Simulation summary

With HSE06, we obtain for Mg39PbO40 (C2/m) a calculated band gap in the presence of spin-orbit coupling of 4.08 eV.
Calculations on Ti3HfN4 (Cmmm) with PBEsol + spin-orbit coupling yield a ħω_max of 78 meV.